Computed values

Formula & Symmetry & Case & Theory & κ$_C$/(κ$_P$ + κ$_C$) at 300 K (phonon BTE, ML potential) [%] & 4-phonon scattering normalised by total scattering for heat-transporting modes at 300 K (phonon Boltzmann equation, MLFF) [%] & MLIP-BTE mean free path Λ$_{50}$ at 50% thermal conductivity accumulation at 300 K [nm] & a-axis lattice thermal conductivity at 300 K (BTE, machine-learned potential) [W m-1 K-1] & MLIP-BTE κ$_l$ ∥ b at 300 K [W m-1 K-1] & Phonon thermal conductivity along the c axis at 300 K from the BTE with an ML potential [W m-1 K-1] & lab value \\
\hline
YAuO2 & P63/mmc & temperature: 300 & Boltzmann equation in PET-MAD, on a structure that the potential relaxed and DFT didn't & 0.96 & 7.3 & 70.1 & 12.63 & 12.63 & 18.50 & - \\
orthorhombic tin oxide (SnO$_2$) & Pbcn & temperature: 300 & Boltzmann equation in PET-OMat, on a structure that the potential relaxed and DFT didn't & 1.28 & 3.1 & 81.3 & 21.62 & 19.14 & 24.08 & SnO2 (rutile, P42/mnm): thermal conductivity 55 W/(m K) (in the basal plane); SnO2 (tetragonal, P42/mnm): thermal conductivity 51.4 W/(m K) (single crystal, along c, 298 K, laser flash) \\